compound & symmetry & theory & remark & formation energy [eV atom⁻¹] \\
\hline
Zn5Se4S & P3m1 & r2SCAN & - & -0.86 \\
orthorhombic Pd₅BaAs₂ & Immm, no. 71 & r2SCAN & - & -0.61 \\
TiNb2O6 & P42nm & r2SCAN & - & -2.94 \\
orthorhombic MoCrSr₄O₈ & Cmmm, no. 65 & rSCAN & doubtful: it includes the strain energy of another functional's geometry & -2.87 \\
tetragonal FeMn₃La₂Ge₄ & P4̄m2, no. 115 & r2SCAN & - & -0.59 \\
rhombohedral PaSc₃Na₄Te₈ & R3̄m, no. 166 & r²SCAN+rVV10 & - & -1.31 \\
Tl2NiGeO6 & P21/c & r²SCAN+U & - & -1.25 \\
CsB3Se5 & P212121 & r²SCAN+rVV10 & - & -0.47 \\